Simulation summary

crystal  symmetry  functional  result
SrPbGeO4  P212121  DFT (r2SCAN)  powder SHG coefficient 1.33 pm/V; maximum SHG coefficient d for parallel pump and harmonic polarizations 1.81 pm/V; Miller coefficient 0.050 pm/V
Zn3BeSe4  P-43m  DFT (r2SCAN)  powder SHG coefficient 12.4 pm/V; maximum SHG coefficient d for parallel pump and harmonic polarizations 17.0 pm/V; RI 2.485; Miller coefficient 0.090 pm/V
BaSr11Al4O16F4  P422  DFT (r2SCAN)  powder SHG coefficient 0.00 pm/V; maximum SHG coefficient d for parallel pump and harmonic polarizations 0.00 pm/V